Computed values

Within r2SCAN+rVV10 shifted to the HSE06 gap, C8H13NO5S [Cmc21] is found to have an index of refraction for a-polarized light (589 nm) of 1.67, a refractive index n$_{b}$ at 589 nm of 1.60 and a refractive index n$_{c}$ at 589 nm of 1.70.

C$_{12}$H$_{12}$NaO$_{12}$Sm [C222$_{1}$] was studied in r2SCAN+rVV10 shifted to the HSE06 gap, where its index of refraction for a-polarized light (589 nm) equals 1.72, its refractive index n$_{b}$ at 589 nm equals 1.82 and its refractive index n$_{c}$ at 589 nm equals 1.58.

mullite-type LaMn$_{2}$O$_{5}$ was studied in r2SCAN+U shifted to the HSE06 gap, where its index of refraction for a-polarized light (589 nm) equals 2.23, its refractive index n$_{b}$ at 589 nm equals 2.41 and its refractive index n$_{c}$ at 589 nm equals 2.41.

Within r2SCAN shifted to the HSE06 gap+SOC, AlBi₂K₂Li [Ibam] is found to have an index of refraction for a-polarized light (589 nm) of 3.23, a refractive index n$_{b}$ at 589 nm of 3.35 and a refractive index n$_{c}$ at 589 nm of 3.65.

BaO$_{5}$PdY$_{2}$ [P4/mbm] was studied in r2SCAN shifted to the HSE06 gap, where its n(E ⊥ c) at 589 nm equals 2.16 and its refractive index n$_{c}$ at 589 nm equals 2.25.

Within r2SCAN shifted to the HSE06 gap+SOC, PbCd2Br6 [C2/m] is found to have an index of refraction at 32° to the a-axis for a wavelength of 589 nm of 2.13, a refractive index n$_{b}$ at 589 nm of 2.18 and a n(589 nm) at 42° from c of 2.23.